BiTeS [C2/m] by HSE06 + spin-orbit coupling → intrinsic σ/τ at room temperature 6.3 ×10¹⁸ per Ω m s, intrinsic σ/τ at 600 K 11 ×10¹⁸ per Ω m s, intrinsic σ/τ at 900 K 17 ×10¹⁸ per Ω m s
1T-vanadium disulfide [P3̄m1] by r²SCAN+rVV10 → plasma frequency ω_p 0.58 eV, root-mean-square Fermi velocity 1.72 ×10⁵ m/s, product of resistivity and mean free path 340 ×10⁻¹⁶ Ω m², smallest principal plasma frequency 0.29 eV, maximum Drude plasma frequency 0.68 eV, electrical resistivity times electron mean free path (ρ·λ) for transport along the best axis 257 ×10⁻¹⁶ Ω m²
Cu2CdSiSeS3 [Cm] by r²SCAN → largest linear electro-optic coefficient 2.55 pm/V, (n³r)_max 50.5 pm/V, largest n³r divided by the dielectric constant along the field 5.05 pm/V
ilmenite-type TiSnO₃ by PET-MAD-S 1.6 (machine-learned potential) → cell volume per atom 15.8 Å³/atom